Simulation summary

Within HSEsol, a slab model of the (010) surface of GaAlN2 (approx. thickness 8 Å, B instead of the outermost Ga) is found to have a conduction band minimum below the vacuum level of 3.58 eV.
KBaSb(11-20) in P6_3/mmc, #194 (thickness t = 8.9 Å) was studied in GGA-PBEsol, where its conduction band minimum below the vacuum level equals 2.61 eV.
Within rev-vdW-DF2, a sheet of HfPtS4 in C2/m (2 layers) is found to have a conduction band minimum below the vacuum level of 5.19 eV.
Within r2SCAN meta-GGA, Zn4OS3(110) in P-43m, #215 (outermost layer Zn2OS, subsurface Zn, from the bulk band edges) is found to have a conduction band minimum below the vacuum level of 4.28 eV.
Within HSE06 hybrid DFT, PtF4(010) in Fdd2, #43 (outermost layer a half layer of F, subsurface a half layer of F and Pt, from the bulk band edges) is found to have a conduction band minimum below the vacuum level of 8.96 eV.
Sr3CaSn4O12(010) in Pm, #6 (outermost layer SrCaO2, subsurface O, from the bulk band edges) was studied in HSE06 hybrid DFT, where its conduction band minimum below the vacuum level equals 1.85 eV.
Within r2SCAN meta-GGA, SrGeO3(011) in P-1, #2 (outermost layer Sr (out of SrO2), subsurface O, 2 O (out of GeO3), O, SrGe, GeO (out of GeO3), O, Sr, 2 O (out of SrO2) and Ge2O2, from the bulk band edges) is found to have a conduction band minimum below the vacuum level of 1.22 eV.
Within HSE06 hybrid DFT, NiSi3P4(110) in I-42m, #121 (outermost layer NiSiP2, subsurface Si2P2, from the bulk band edges) is found to have a conduction band minimum below the vacuum level of 4.76 eV.
CaSb2O4(100) in C2/m, #12 (outermost layer Sb, subsurface SbO2, from the bulk band edges) was studied in r2SCAN+rVV10, where its conduction band minimum below the vacuum level equals 2.18 eV.
Within r2SCAN+rVV10, Mg4MnTe4Se(110) in I-4, #82 (outermost layer a half layer of Te, subsurface Mn, from the bulk band edges) is found to have a conduction band minimum below the vacuum level of 3.35 eV.
HgCdSe2(30-1) in Cm, #8 (outermost layer a half layer of HgCdSe2, subsurface HgCdSe2, from the bulk band edges) was studied in HSE06 hybrid DFT, where its conduction band minimum below the vacuum level equals 5.48 eV.
Within HSE06 hybrid DFT, Ba4Bi2O(103) in I4mm, #107 (outermost layer Ba, subsurface O, from the bulk band edges) is found to have a conduction band minimum below the vacuum level of 1.88 eV.
Within r2SCAN+U, Zn2Ni11O13(011) in Immm, #71 (outermost layer a half layer of O, subsurface Ni, O, Ni, O, Ni, O, Zn, O, Ni, O, Ni, O, Ni, O and Ni, from the bulk band edges) is found to have a conduction band minimum below the vacuum level of 2.36 eV.
Within DFT-LDA, Li3AlGa2O6(010) in Cm, #8 (thickness t = 4.6 Å) is found to have a conduction band minimum below the vacuum level of 4.15 eV.